Compound & Symmetry & Theory & Result \\
\hline
intermetallic LaIrGa & Pnma & r2SCAN meta-GGA & C11 139 GPa; C12 88.9 GPa; C13 82.2 GPa; C22 151 GPa; C23 110 GPa; C33 148 GPa \\
Lu2CBr2 & P-3m1 & r²SCAN+rVV10 & lutetium 5d occupation number per atom 1.9; lutetium 4f occupation number per atom 14; VBM-referenced center of mass of the occupied Lu 4f partial DOS -3.57 eV; carbon 2p occupation number per atom 3.5; VBM-referenced center of mass of the occupied C 2p partial DOS -0.91 eV; bromine 4p occupation number per atom 5.3 \\
Li2PdO2 & Immm & r²SCAN shifted to the HSE06 gap & n_∞ 2.12; electronic dielectric constant 4.50; index of refraction n for 589 nm light 2.20; static electronic birefringence 0.249; Δn at 589 nm 0.274; V_d 18 \\
Li4PbCu3F12 & Im-3 & r²SCAN+U & electric field gradient V_zz at Li 0.066 ×10²¹ V/m²; EFG asymmetry parameter η at the Li site 0.00; absolute value of the nuclear quadrupole coupling constant of lithium 0.064 MHz; Li NQR frequency ν_NQR (highest line) 0.032 MHz; electric field gradient V_zz at Pb 0.00 ×10²¹ V/m²; electric field gradient V_zz at Cu -16.3 ×10²¹ V/m² \\